According to DFT-PBEsol, a (101) slab of Ta3WRu2 (P4/mmm, #123) (d_slab = 12.0 Å) has a vacuum work function of 4.39 eV.

According to r2SCANh, M'-type GdTaO4 has a calculated width of the largest electronic gap close to E_F of 5.426 eV, a calculated HOMO-LUMO energy gap ΔE_HL of 5.426 eV and a largest on-site spin moment of 6.941 Bohr magnetons.

At the r2SCAN+rVV10 with HSE06 band edges level, Se vacancy in MgHgSe2 (Cm) (site 2a at 0.31 0 0.44) (remark: further charges may be stable) shows a (2+/0) transition level above the valence band of 0.84 eV and a (2+/0) transition level below the conduction band of 0.66 eV.

According to rev-vdW-DF2, a two-dimensional structure of ordered GaTe0.5S0.5 (P-3m1, #164) (2 monolayers) has a cleavage energy E_cl of 0.25 J/m2.

At the r2SCAN with spin–orbit coupling level, antiperovskite Sc3PbB (remark: The undoped crystal's own electrons and holes change the coefficient by 10 μV/K or more up to 10²¹ per cm³ at 300 K, up to 10²¹ at 600 K and up to 10²¹ at 900 K, and the second set's often at heavier doping and lower temperature too. Those values hang on the overlap, and on giving electrons and holes the same relaxation time. r2SCAN can close a real gap. HSE06 gives these bands no gap) shows an intrinsic Seebeck coefficient at 300 K of 40 μV K⁻¹, an intrinsic Seebeck coefficient at 600 K of 39 μV K⁻¹ and an intrinsic Seebeck coefficient at 900 K of 36 μV K⁻¹.

At the optB88-vdW level, Ti4MoWC4 (Pm, #6) shows a V/N of 11.7 A^3/atom.

According to DFT-r2SCAN, AgZnSn (C2/m, #12) has an electric field gradient V_zz at Sn of 5.85 ×10²¹ V/m² and a tin electric field gradient (EFG) asymmetry parameter of 0.41.

According to r2SCAN+rVV10, C2H4ClF6OSb (P21/c) has a ΔE_hull of 187 meV per atom, an E_coh of 3.87 eV/atom, a crystal density of 2.83 g/cm^3 and an E_form (SOC) of -1.394 eV/atom.